Task: estimate the DFT (r2SCAN) result for alpha-Zn<sub>3</sub>BO<sub>7</sub>P (remark: signs depend on the cell's orientation).
Answer: piezoelectric modulus d<sub>31</sub> -5.6 pC/N, piezoelectric modulus d<sub>32</sub> -1.2 pC/N, piezoelectric modulus d<sub>33</sub> 4.9 pC/N and piezoelectric modulus d<sub>35</sub> 7.5 pC/N

Q: What does r2SCAN+rVV10 and r2SCAN give for MgCu<sub>2</sub>SiTe<sub>3</sub>S in No. 8 (remark: signs depend on the cell's orientation)?
A: The piezoelectric modulus d<sub>31</sub> is -2.0 pC/N, the piezoelectric modulus d<sub>32</sub> is 0.2 pC/N, the piezoelectric modulus d<sub>33</sub> is 2.8 pC/N and the piezoelectric modulus d<sub>35</sub> is 1.1 pC/N.

Q: What does DFT (r2SCAN) give for Pb<sub>3</sub>Zn<sub>3</sub>WO<sub>14</sub>P<sub>2</sub> in No. 150 (remark: signs depend on the cell's orientation)?
A: The piezoelectric modulus d<sub>11</sub> is 9.3 pC/N and the piezoelectric modulus d<sub>14</sub> is -1.7 pC/N.

Q: What does DFT (r2SCAN) give for ordered Ge<sub>0.125</sub>Si<sub>0.875</sub>O<sub>2</sub> in No. 152 (remark: signs depend on the cell's orientation)?
A: The piezoelectric modulus d<sub>11</sub> is 2.8 pC/N and the piezoelectric modulus d<sub>14</sub> is -0.3 pC/N.

Q: What does DFT (r2SCAN) give for AlPt<sub>2</sub>Ti<sub>2</sub>Sb in No. 122 (remark: signs depend on the cell's orientation)?
A: The piezoelectric modulus d<sub>14</sub> is 2.8 pC/N and the piezoelectric modulus d<sub>36</sub> is 3.5 pC/N.

Task: estimate the DFT (r2SCAN) result for half-Heusler BiRhHf (remark: signs depend on the cell's orientation).
Answer: piezoelectric modulus d<sub>14</sub> -6.7 pC/N

Q: What does r2SCAN+rVV10 and r2SCAN give for AlYSe<sub>3</sub> in No. 6 (remark: signs depend on the cell's orientation)?
A: The piezoelectric modulus d<sub>31</sub> is -3.5 pC/N, the piezoelectric modulus d<sub>32</sub> is 2.3 pC/N, the piezoelectric modulus d<sub>33</sub> is 2.6 pC/N and the piezoelectric modulus d<sub>35</sub> is 4.1 pC/N.

Task: estimate the DFT (r2SCAN) result for YLaO<sub>2</sub>Te in No. 107 (remark: signs depend on the cell's orientation).
Answer: piezoelectric modulus d<sub>15</sub> 62.9 pC/N, piezoelectric modulus d<sub>31</sub> 1.7 pC/N and piezoelectric modulus d<sub>33</sub> -1.3 pC/N

Task: estimate the DFT (r2SCAN) result for Y<sub>5</sub>Lu<sub>3</sub>O<sub>12</sub> in No. 1 (remark: signs depend on the cell's orientation).
Answer: piezoelectric modulus d<sub>11</sub> 0.1 pC/N, piezoelectric modulus d<sub>12</sub> -0.1 pC/N, piezoelectric modulus d<sub>13</sub> 0.0 pC/N, piezoelectric modulus d<sub>14</sub> 0.0 pC/N, piezoelectric modulus d<sub>15</sub> 0.0 pC/N and piezoelectric modulus d<sub>16</sub> 0.0 pC/N

Q: What does DFT (r2SCAN) give for VZnAgO<sub>4</sub> in No. 82 (remark: signs depend on the cell's orientation)?
A: The piezoelectric modulus d<sub>14</sub> is -8.4 pC/N, the piezoelectric modulus d<sub>15</sub> is 1.4 pC/N, the piezoelectric modulus d<sub>31</sub> is 2.9 pC/N and the piezoelectric modulus d<sub>36</sub> is -24.2 pC/N.

Task: estimate the PBEsol+U result for Cu2V2O7 in Fdd2 (remark: signs depend on the cell's orientation).
Answer: piezoelectric modulus d<sub>15</sub> 6.4 pC/N, piezoelectric modulus d<sub>24</sub> 2.3 pC/N, piezoelectric modulus d<sub>31</sub> -13.6 pC/N, piezoelectric modulus d<sub>32</sub> 13.4 pC/N and piezoelectric modulus d<sub>33</sub> 2.8 pC/N

Q: What does r2SCAN+rVV10 and r2SCAN give for GaZn<sub>2</sub>AgTe<sub>4</sub> in No. 121 (remark: signs depend on the cell's orientation)?
A: The piezoelectric modulus d<sub>14</sub> is 0.6 pC/N and the piezoelectric modulus d<sub>36</sub> is 2.5 pC/N.

Q: What does DFT (r2SCAN) give for ordered FeAs<sub>0.5</sub>P<sub>1.5</sub> in No. 6 (remark: signs depend on the cell's orientation)?
A: The piezoelectric modulus d<sub>11</sub> is -0.3 pC/N, the piezoelectric modulus d<sub>12</sub> is 0.2 pC/N, the piezoelectric modulus d<sub>13</sub> is 0.1 pC/N, the piezoelectric modulus d<sub>15</sub> is 0.0 pC/N, the piezoelectric modulus d<sub>24</sub> is -0.9 pC/N and the piezoelectric modulus d<sub>26</sub> is -0.3 pC/N.

Task: estimate the r2SCAN+U and HSE06 result for MgFeVP<sub>4</sub>O<sub>14</sub> in No. 1 (remark: signs depend on the cell's orientation).
Answer: piezoelectric modulus d<sub>11</sub> -0.6 pC/N, piezoelectric modulus d<sub>12</sub> -0.6 pC/N, piezoelectric modulus d<sub>13</sub> 0.8 pC/N, piezoelectric modulus d<sub>14</sub> 2.2 pC/N, piezoelectric modulus d<sub>15</sub> 0.1 pC/N and piezoelectric modulus d<sub>16</sub> -0.5 pC/N

Q: What does DFT (r2SCAN) give for AlZnBS<sub>4</sub> in No. 82 (remark: signs depend on the cell's orientation)?
A: The piezoelectric modulus d<sub>14</sub> is -1.9 pC/N, the piezoelectric modulus d<sub>15</sub> is 0.1 pC/N, the piezoelectric modulus d<sub>31</sub> is 0.6 pC/N and the piezoelectric modulus d<sub>36</sub> is -4.2 pC/N.

Q: What does r2SCAN and PBEsol+U give for VTiMnSe<sub>2</sub>S<sub>2</sub> in No. 8 (remark: signs depend on the cell's orientation)?
A: The piezoelectric modulus d<sub>11</sub> is 4.2 pC/N, the piezoelectric modulus d<sub>12</sub> is -0.7 pC/N, the piezoelectric modulus d<sub>13</sub> is -6.1 pC/N, the piezoelectric modulus d<sub>15</sub> is -4.5 pC/N, the piezoelectric modulus d<sub>24</sub> is -3.3 pC/N and the piezoelectric modulus d<sub>26</sub> is 0.7 pC/N.

Q: What does DFT (r2SCAN) give for GaPOSe<sub>3</sub> in No. 1 (remark: signs depend on the cell's orientation)?
A: The piezoelectric modulus d<sub>31</sub> is 4.5 pC/N, the piezoelectric modulus d<sub>32</sub> is -1.4 pC/N, the piezoelectric modulus d<sub>33</sub> is -3.5 pC/N, the piezoelectric modulus d<sub>34</sub> is -2.3 pC/N, the piezoelectric modulus d<sub>35</sub> is 3.6 pC/N and the piezoelectric modulus d<sub>36</sub> is 9.1 pC/N.

Task: estimate the DFT (r2SCAN) result for Sm<sub>3</sub>Sb<sub>5</sub>O<sub>12</sub> in No. 217 (remark: signs depend on the cell's orientation).
Answer: piezoelectric modulus d<sub>14</sub> 6.7 pC/N

Q: What does r2SCAN+rVV10 and r2SCAN give for MgCa<sub>2</sub>As<sub>2</sub> in No. 36 (remark: signs depend on the cell's orientation)?
A: The piezoelectric modulus d<sub>15</sub> is 0.9 pC/N, the piezoelectric modulus d<sub>24</sub> is -6.9 pC/N, the piezoelectric modulus d<sub>31</sub> is 0.5 pC/N, the piezoelectric modulus d<sub>32</sub> is -9.9 pC/N and the piezoelectric modulus d<sub>33</sub> is 14.3 pC/N.

Task: estimate the DFT (r2SCAN) result for ordered BeTe<sub>0.75</sub>Se<sub>0.25</sub> in No. 115 (remark: signs depend on the cell's orientation).
Answer: piezoelectric modulus d<sub>15</sub> -5.0 pC/N and piezoelectric modulus d<sub>31</sub> -2.4 pC/N

Task: estimate the r2SCAN+U and HSE06 result for V<sub>3</sub>O<sub>5</sub>F in No. 31 (remark: signs depend on the cell's orientation).
Answer: piezoelectric modulus d<sub>15</sub> -2.5 pC/N, piezoelectric modulus d<sub>24</sub> 9.5 pC/N, piezoelectric modulus d<sub>31</sub> 1.4 pC/N, piezoelectric modulus d<sub>32</sub> -0.7 pC/N and piezoelectric modulus d<sub>33</sub> 1.7 pC/N

Task: estimate the DFT (r2SCAN) result for ordered Hf<sub>0.75</sub>Zr<sub>0.25</sub>O<sub>2</sub> in No. 1 (remark: signs depend on the cell's orientation).
Answer: piezoelectric modulus d<sub>21</sub> -2.0 pC/N, piezoelectric modulus d<sub>22</sub> -1.7 pC/N, piezoelectric modulus d<sub>23</sub> -3.6 pC/N, piezoelectric modulus d<sub>24</sub> 0.5 pC/N, piezoelectric modulus d<sub>25</sub> 0.3 pC/N and piezoelectric modulus d<sub>26</sub> 1.9 pC/N

Task: estimate the r2SCAN+U and HSE06 result for CaMn2SnO6 in R3 (remark: signs depend on the cell's orientation).
Answer: piezoelectric modulus d<sub>11</sub> -0.7 pC/N, piezoelectric modulus d<sub>14</sub> -3.5 pC/N, piezoelectric modulus d<sub>15</sub> 4.9 pC/N, piezoelectric modulus d<sub>22</sub> -0.2 pC/N, piezoelectric modulus d<sub>31</sub> -1.0 pC/N and piezoelectric modulus d<sub>33</sub> 7.4 pC/N

Task: estimate the r2SCAN+rVV10 and r2SCAN result for Al<sub>2</sub>SrTe<sub>4</sub> in No. 97 (remark: signs depend on the cell's orientation).
Answer: piezoelectric modulus d<sub>14</sub> -3.6 pC/N